First-principles data

We ran DFT-r2SCAN on PtNi3Co4 [#51] and found that its total spin moment is 10.35 μB/formula unit.
When FeGe2 [#140] is calculated with DFT-PBEsol (remark: other calculations of this phase find no net moment), the total spin moment is 1.06 μB/formula unit.
When CeRbS2 [#166] is calculated with r²SCAN+rVV10, the total spin moment is 1.0 μB/formula unit.
We ran DFT-r2SCAN on La3AuGe2 [Pnma] and found that its total spin moment is 1.79 μB/formula unit.
We ran WC on CuCdO2 [#160] and found that its total spin moment is 0.00 μB/formula unit.
We ran PBE+U on Ba2YMn3O7 [Pmmm] (remark: other calculations of this phase find no net moment) and found that its total spin moment is 13.69 μB/formula unit.
When MnPSe3 [#148] is calculated with HSE06+D3 (remark: D3 may have made this false; in its own antiferromagnetic order), the total spin moment is 0.00 μB/formula unit.
We ran r²SCAN+U on MnLi6Br8 [#225] and found that its total spin moment is 0.00 μB/formula unit.
When CoFe2Pd [#156] is calculated with r²SCAN+rVV10 (remark: another spin order may be lower), the total spin moment is 8.06 μB/formula unit.
We ran r²SCAN+D4 on NbTeSe [#186] (remark: the magnetic order is undecided) and found that its total spin moment is 0.84 μB/formula unit.
When VAgBa3O6 [#167] is calculated with PBE+U, the total spin moment is 0.00 μB/formula unit.
We ran DFT-r2SCAN on SrFeC4N4 [#12] (remark: the magnetic order is undecided) and found that its total spin moment is 0.00 μB/formula unit.